DFT results

Q: What does DD-RSH-CAM give for an Al dopant on a Mg site in α-MgAgSb (remark: further charges may be stable)?
A: The transition level above valence band (+1/0) is 0.15 eV and the transition level below conduction band (+1/0) is 0.00 eV.

Q: What does HSE06 hybrid DFT give for an O-site vacancy in tetragonal Sr<sub>2</sub>MgWO<sub>6</sub> (site 8h at 0.22 0.29 0) (remark: further charges may be stable)?
A: The transition level above valence band (+2/+1) is 3.53 eV, the transition level below conduction band (+2/+1) is 0.93 eV, the transition level above valence band (+1/0) is 3.88 eV and the transition level below conduction band (+1/0) is 0.58 eV.

Task: estimate the r²SCAN with HSE06 band edges result for a N dopant on an O site in NaY(PO<sub>4</sub>)F in C2/m (site 8j at 0.19 0.32 0.65).
Answer: transition level above valence band (+2/+1) 1.23 eV, transition level below conduction band (+2/+1) 6.29 eV, transition level above valence band (+1/0) 1.30 eV and transition level below conduction band (+1/0) 6.22 eV

Q: What does r2SCAN meta-GGA give for Si on Al's site in amorphous HfAl2O5 (mean over sites) (remark: the same calculation in HSE06 failed its lab check; a learned potential made the glass)?
A: The transition level above valence band (+1/0) is 4.03 eV, the transition level above valence band (0/-1) is 3.45 eV and the transition level above valence band (+1/-1) is 3.74 eV.

Task: estimate the r²SCAN+rVV10 with HSE06 band edges result for a S-site vacancy in KDyS<sub>2</sub> (potassium dysprosium sulfide) in R-3m (remark: further charges may be stable; 4f levels left out).
Answer: transition level above valence band (+2/+1) 1.80 eV, transition level below conduction band (+2/+1) 1.42 eV, transition level above valence band (+1/0) 2.80 eV and transition level below conduction band (+1/0) 0.41 eV

Q: What does r²SCAN with HSE06 band edges give for a C dopant on a Sb site in Hf<sub>2</sub>ZrPt<sub>4</sub>Sb<sub>4</sub> (hafnium zirconium platinum antimonide) in I-42m (site 4e at 0 0 0.27)?
A: The transition level above valence band (+1/0) is 0.40 eV, the transition level below conduction band (+1/0) is 1.06 eV, the transition level above valence band (0/-1) is 0.66 eV and the transition level below conduction band (0/-1) is 0.81 eV.

Task: estimate the HSE06 hybrid DFT result for a Na dopant on a Ca site in Ca<sub>4</sub>P<sub>6</sub>O<sub>19</sub> in P-1 (site 2i at 0.19 0.01 0.63) (remark: further charges may be stable).
Answer: transition level above valence band (0/-1) 1.04 eV and transition level below conduction band (0/-1) 6.39 eV

Task: estimate the DD-RSH-CAM result for a Li dopant on a Sr site in SrBi<sub>6</sub>O<sub>4</sub>(PO<sub>4</sub>)<sub>4</sub> in P-1 (remark: further charges may be stable).
Answer: transition level above valence band (0/-1) 1.17 eV and transition level below conduction band (0/-1) 4.88 eV

Q: What does DD-RSH-CAM give for Cl at an interstitial site in cubic diamond (C)?
A: The transition level above valence band (+1/0) is 2.17 eV, the transition level below conduction band (+1/0) is 3.41 eV, the transition level above valence band (0/-1) is 3.24 eV and the transition level below conduction band (0/-1) is 2.34 eV.

Task: estimate the HSE06 hybrid DFT result for a Ge interstitial in Mg<sub>2</sub>GeS<sub>4</sub> in Pnma (remark: further charges may be stable).
Answer: transition level above valence band (+4/+2) 0.55 eV, transition level below conduction band (+4/+2) 2.95 eV, transition level above valence band (+2/0) 2.14 eV and transition level below conduction band (+2/0) 1.35 eV

Q: What does HSE06 hybrid DFT give for La on Ba's site in BaSrO2 in R-3m?
A: The transition level above valence band (+1/0) is 4.00 eV and the transition level below conduction band (+1/0) is 0.00 eV.

Q: What does HSE06 hybrid DFT give for a Ni dopant on a Sc site in ScOCl in Pmmn?
A: The transition level above valence band (+1/0) is 0.79 eV, the transition level below conduction band (+1/0) is 5.20 eV, the transition level above valence band (0/-1) is 1.29 eV, the transition level below conduction band (0/-1) is 4.71 eV, the transition level above valence band (-1/-2) is 5.37 eV and the transition level below conduction band (-1/-2) is 0.63 eV.

Task: estimate the r²SCAN+rVV10 with HSE06 band edges result for a Te antisite on the W site in 2H-WTe<sub>2</sub> in P6<sub>3</sub>/mmc.
Answer: transition level above valence band (-1/-2) 0.87 eV and transition level below conduction band (-1/-2) 0.37 eV

Q: What does HSE06 hybrid DFT give for a Pb antisite on the Nb site in Pb<sub>2</sub>NbO<sub>2</sub>(SeO<sub>3</sub>)<sub>2</sub>Cl in P2<sub>1</sub> (remark: further charges may be stable)?
A: The transition level above valence band (0/-1) is 0.73 eV and the transition level below conduction band (0/-1) is 2.86 eV.

Task: estimate the DD-RSH-CAM result for a Te dopant on a Sb site in half-Heusler TaRuSb (remark: further charges may be stable).
Answer: transition level above valence band (+1/0) 1.11 eV and transition level below conduction band (+1/0) 0.00 eV

Task: estimate the r²SCAN with HSE06 band edges result for a S-site vacancy in Zn<sub>4</sub>SeS<sub>3</sub> in P-43m.
Answer: transition level above valence band (+2/0) 1.56 eV, transition level below conduction band (+2/0) 1.46 eV, transition level above valence band (0/-1) 2.53 eV, transition level below conduction band (0/-1) 0.50 eV, transition level above valence band (-1/-2) 2.55 eV and transition level below conduction band (-1/-2) 0.48 eV

Q: What does HSE06 hybrid DFT give for an O dopant on a P site in GaAl<sub>4</sub>P<sub>5</sub> (gallium aluminum phosphide) in Imm2 (site 4d at 0 0.1 0.75)?
A: The transition level above valence band (+1/0) is 1.64 eV, the transition level below conduction band (+1/0) is 0.64 eV, the transition level above valence band (0/-1) is 1.75 eV and the transition level below conduction band (0/-1) is 0.52 eV.

Q: What does DD-RSH-CAM give for a N dopant on a S site in NdSF in P4/nmm (remark: 4f levels left out)?
A: The transition level above valence band (+2/+1) is 1.38 eV, the transition level below conduction band (+2/+1) is 1.27 eV, the transition level above valence band (+1/-1) is 1.54 eV and the transition level below conduction band (+1/-1) is 1.10 eV.

Q: What does HSE06 hybrid DFT give for a Ho dopant on an Al site in Al<sub>2</sub>GeSe in I-42d (remark: further charges may be stable; 4f levels left out)?
A: The transition level above valence band (+2/0) is 0.40 eV and the transition level below conduction band (+2/0) is 1.42 eV.

Q: What does r²SCAN+rVV10 with HSE06 band edges give for a Se-site vacancy in BiSiSe<sub>3</sub> in R-3 (remark: further charges may be stable)?
A: The transition level above valence band (+2/+1) is 0.08 eV, the transition level below conduction band (+2/+1) is 1.22 eV, the transition level above valence band (+1/0) is 0.08 eV, the transition level below conduction band (+1/0) is 1.22 eV, the transition level above valence band (0/-2) is 0.76 eV and the transition level below conduction band (0/-2) is 0.55 eV.

Task: estimate the HSE06 hybrid DFT result for an O dopant on an As site in Cd<sub>2</sub>Si<sub>2</sub>AsP<sub>3</sub> in C2 (remark: further charges may be stable).
Answer: transition level above valence band (+1/-1) 1.66 eV and transition level below conduction band (+1/-1) 0.25 eV

Task: estimate the HSE06 hybrid DFT result for a Sn dopant on a Bi site in trigonal Cs<sub>3</sub>Bi<sub>2</sub>Br<sub>9</sub>.
Answer: transition level above valence band (+1/0) 1.45 eV, transition level below conduction band (+1/0) 1.68 eV, transition level above valence band (0/-1) 1.56 eV and transition level below conduction band (0/-1) 1.57 eV

Q: What does r²SCAN with HSE06 band edges give for Eu on Zn's site in Mg2ZnS3 in Cc?
A: The transition level above valence band (+1/0) is 1.28 eV and the transition level below conduction band (+1/0) is 2.82 eV.

Q: What does HSE06 hybrid DFT give for a Sn antisite on the Ca site in Ca<sub>2</sub>SnO<sub>4</sub> (calcium tin oxide) in Pbam (remark: further charges may be stable)?
A: The transition level above valence band (+2/0) is 3.27 eV and the transition level below conduction band (+2/0) is 1.27 eV.